Q: What does r²SCAN give for Sm3AgN [Imma, orthorhombic] (remark: 4f moments left out)?
A: The magnetic moment is 0.00 μB/formula unit.

Task: estimate the r2SCAN+rVV10 result for Tl2Hg3O4 [C2/c].
Answer: magnetic moment 0.00 μB/formula unit

Task: estimate the r2SCAN+rVV10 result for K10H(CH3)(CN2)4 [P-1].
Answer: magnetic moment 0.00 μB/formula unit

Q: What does r2SCAN+rVV10 give for cubic perovskite BaPaO<sub>3</sub>?
A: The magnetic moment is 0.00 μB/formula unit.

Task: estimate the LDA result for α-titanous chloride [R-3].
Answer: magnetic moment 1.01 μB/formula unit

Q: What does r²SCAN give for Zr<sub>3</sub>Mn<sub>2</sub>Au [P4/mmm]?
A: The magnetic moment is 4.75 μB/formula unit.

Q: What does r2SCAN+U give for Ag<sub>3</sub>NiNbO<sub>5</sub> [P1]?
A: The magnetic moment is 0.00 μB/formula unit.

Task: estimate the LDA result for ReAg<sub>2</sub>Cl<sub>6</sub> [R-3] (remark: not the ground state).
Answer: magnetic moment 3.00 μB/formula unit

Q: What does r²SCAN give for CuPO<sub>4</sub> [C2/c]?
A: The magnetic moment is 0.00 μB/formula unit.

Q: What does r²SCAN give for Fe<sub>7</sub>Te<sub>6</sub> [Cmm2] (remark: the magnetic order is undecided)?
A: The magnetic moment is 0.00 μB/formula unit.

Task: estimate the r2SCAN+rVV10 result for Zr<sub>2</sub>As<sub>2</sub>Te [Immm].
Answer: magnetic moment 0.00 μB/formula unit

Q: What does r²SCAN give for VNiB [P-62m]?
A: The magnetic moment is 0.00 μB/formula unit.

Q: What does vdW-DF-cx give for BaPb<sub>2</sub>I<sub>6</sub> [R-3]?
A: The magnetic moment is 0.00 μB/formula unit.

Task: estimate the r²SCAN result for Ag<sub>3</sub>Au<sub>2</sub>Sn [R32].
Answer: magnetic moment 0.00 μB/formula unit

Task: estimate the rev-vdW-DF2 result for Zr<sub>2</sub>VS<sub>4</sub>Se<sub>2</sub> [P3m1] (remark: another spin order may be lower).
Answer: magnetic moment 0.90 μB/formula unit

Task: estimate the r²SCAN result for Ti4Be5Si3 [Pmn21].
Answer: magnetic moment 0.00 μB/formula unit

Q: What does PBE give for V2P [P4/nmm]?
A: The magnetic moment is 0.00 μB/formula unit.

Q: What does r2SCAN+U give for SrMn<sub>2</sub>F<sub>6</sub> [Pnma]?
A: The magnetic moment is 0.00 μB/formula unit.

Q: What does HSE06 give for Ca<sub>3</sub>BN<sub>3</sub> [P4/mmm]?
A: The magnetic moment is 0.00 μB/formula unit.

Q: What does r²SCAN give for Ti<sub>7</sub>FeN<sub>2</sub> [Fm-3m] (remark: not the ground state)?
A: The magnetic moment is 1.86 μB/formula unit.

Q: What does r2SCAN+rVV10 give for diboron trioxide (B<sub>2</sub>O<sub>3</sub>) [C2]?
A: The magnetic moment is 0.00 μB/formula unit.

Q: What does vdW-DF-cx give for Ta<sub>4</sub>VCr<sub>2</sub>N<sub>7</sub> [C2/m] (remark: doubtful; another spin order may be lower)?
A: The magnetic moment is 2.96 μB/formula unit.

Q: What does r²SCAN give for LiGaSi<sub>2</sub>O<sub>6</sub> [Aea2]?
A: The magnetic moment is 0.00 μB/formula unit.

Task: estimate the HSE06+D3 result for magnesium indium telluride (MgIn<sub>2</sub>Te<sub>4</sub>) [I-4].
Answer: magnetic moment 0.00 μB/formula unit